Calculated properties

Task: estimate the r2SCAN+U result for NiO (Fm-3m).
Answer: volume of the conventional unit cell (Z = 4) 73.20 Å³

Task: estimate the DFT-r2SCAN result for CaAl5 (P6/mmm).
Answer: volume of the conventional unit cell (Z = 1) 118.1 Å³

Q: What does BEEF-vdW give for Al₃Hf₆CN₂ (C2/m, #12)?
A: The volume of the conventional unit cell is 385.9 Å³ and the number of formula units Z is 2.

Q: What does BEEF-vdW give for MgRbAsBr₆ (P312, #149)?
A: The volume of the conventional unit cell is 328.4 Å³ and the number of atoms in the cell is 9.

Task: estimate the DFT-PBEsol result for Hg₃S₂Se (Cmc2₁, #36).
Answer: volume of the conventional unit cell (24 atoms) 635.3 Å³

Task: estimate the DFT-r2SCAN result for Cs₂Ba₄Si₂O₁₀ (I4/m, #87).
Answer: volume of the conventional unit cell 645.8 Å³ and number of formula units Z 2

Task: estimate the PBEsol+D3(BJ) result for Cd₃ZnTe₄ (P4̄3m, #215).
Answer: volume of the conventional unit cell 248.5 Å³ and number of formula units Z 1

Task: estimate the r2SCAN+D4 result for AgSbSe₂ (silver antimony selenide) (R3̄m, #166).
Answer: volume of the conventional unit cell (hexagonal axes, 12 atoms) 281.9 Å³